Computed values

According to MACE-MPA-0 (machine-learned potential), Ba3CoO6 (C2/m) has a unit cell volume of 326.9 Å³ and a number of atoms in the cell of 20.
According to r2SCAN, LaWB4 (Pbam) has a unit cell volume (Z = 8) of 556.8 Å³.